First-principles data

[PET-OMat-S (machine-learned potential)] Mn3RhN [Pm-3m]: unit cell volume = 59.56 Å³, number of formula units Z = 1, volume per atom = 11.91 Å³
[r²SCAN] LaNiGe [P-6m2, no. 187]: unit cell volume = 63.78 Å³, number of atoms in the cell = 3
[WC] Ta5Bi [Cmmm, no. 65]: cell volume = 225.5 Å³, number of formula units Z = 2
[GGA-PBE] HgZnTe2 [R3m, no. 160]: unit cell volume (hexagonal axes) = 402.2 Å³, number of formula units Z = 3
[HSE] Ca2UP2O10 [C2/m]: volume of the unit cell = 393.9 Å³, number of atoms in the cell = 30, volume per atom = 13.13 Å³
[r²SCAN] Cs2NbSbW2O12 [C2/m]: unit cell volume = 555.7 Å³, number of formula units Z = 2
[LDA] YGa2N3 [P-3m1, no. 164]: unit cell volume (Z = 1) = 64.48 Å³, volume per atom = 10.75 Å³
[r²SCAN] ScZrFeRh [P4mm, no. 99]: unit cell volume = 65.72 Å³, number of formula units Z = 1
[PBE+D3(BJ)] ordered W0.5Mo0.5S2 [P-6m2, no. 187]: conventional cell volume = 104.0 Å³, number of atoms in the cell = 6
[r²SCAN] Y3In3Ga2N8 [Cm, no. 8]: volume of the conventional unit cell = 409.1 Å³, number of formula units Z = 2
[HSE] Ag2CdGeS2Te2 [Fmm2, no. 42]: unit cell volume (32 atoms) = 882.8 Å³
[GGA-PBE] SrCdAlSi2 [P3m1, no. 156]: conventional cell volume (5 atoms) = 121.5 Å³
[r²SCAN] Lu3C2 [P-3m1, no. 164]: volume of the conventional unit cell = 94.86 Å³, number of formula units Z = 1, volume per atom = 18.97 Å³
[HSE] BaSr4CaO6 [Pmmm]: volume of the unit cell = 207.5 Å³, number of atoms in the cell = 12
[GGA-PBEsol] SbWAs3 [R-3c, no. 167]: cell volume V (hexagonal axes, 30 atoms) = 622.0 Å³
[r²SCAN] Ti3Nb4Mo2Se [Cmcm, no. 63]: conventional cell volume (40 atoms) = 678.0 Å³